Computed values

Formula, Symmetry, Method, Formation energy per atom [eV per atom]
trigonal Zr2PdAg3Al2, P3m1, r²SCAN+rVV10, -0.32
monoclinic SiTeO5, P21/c, r²SCAN+rVV10, -1.72
ZnNi2V2O8, Cmce, N12, -1.64
monoclinic Zr4IrPd3, Pm, r²SCAN, -0.78
monoclinic NbSn2PtTe8, P2/m, HSE06+D3(BJ), -0.24
cubic Ag3VS4, P-43m, r²SCAN+rVV10, -0.41
tetragonal K4La6OsI14, P4/mnc, r²SCAN+rVV10, -1.57
monoclinic CaTiBr5, C2/c, r²SCAN+D3(BJ), -1.91
cubic ZnTiCl6, Fm-3m, vdW-DF, -1.42
hexagonal ErCo(CN)6, P63/mmc, r²SCAN, -0.14
rhombohedral BeCd2Zn2Te5, R3m, GGA-PBEsol, -0.33
orthorhombic V3Si2O8, Cmce, r²SCAN, -2.76